Computed values

SiSSe, 2D slab, bilayer, 0° twist, Se atop S by PBE+D3(BJ) → bilayer binding energy 0.237 J m⁻²
BaFCl (P4/nmm), on the lattice of SrFCl by HSE06@PBE → computed band gap E_g 6.48 eV
YbSbN2 (R-3m, rhombohedral) by DFT-PBE → highest magnetic moment on any atom 0.39 Bohr magnetons, magnetization 0.00 T, magnitude of the spin polarization at the Fermi level 0.0 %, energy advantage of parallel spin alignment over the best alternative arrangement -8 meV per magnetic atom
KAlSi3O8 (Pna21) by r2SCAN0 → heat of formation -3.10 eV per atom; vs experiment: KAlSi3O8 (sanidine, C2/m): formation enthalpy = -3965.6 kJ/mol, or -3.1616 eV/atom (298.15 K)
V3CdN (Pm-3m) by PET-OMat-S (machine-learned potential) → volume 13.0 Å^3/atom
Ta2NbS6 (P-31m, trigonal) by r2SCAN+rVV10 → heat of formation -1.19 eV per atom
LiNi4ZnGe2 (R-3m, rhombohedral) by DFT (r2SCAN) → shear modulus 53 GPa, E 142 GPa
YScGa2N4 (P4mm, tetragonal) by DFT (r2SCAN) (remark: doubtful) → effective mass of electrons 0.33 m_0